* Bi5La8Se (I-4, tetragonal): r2SCAN+rVV10 energy above hull (E_hull) 60 meV per atom, cohesive energy 4.74 eV per atom, DOS at the Fermi level 0.96 per eV per atom, bare Sommerfeld coefficient 31.6 mJ/(mol K²), ρ_calc 8.08 g/cm³, DFT+SOC formation energy -1.207 eV per atom
* PtZn2 (Cmcm, orthorhombic): DFT-r2SCAN energy above hull (E_hull) 0.0 meV per atom, cohesive energy 3.39 eV per atom, DOS at the Fermi level 0.21 per eV per atom, bare Sommerfeld coefficient 1.50 mJ/(mol K²), ρ_calc 12.78 g/cm³, DFT+SOC formation energy -0.489 eV per atom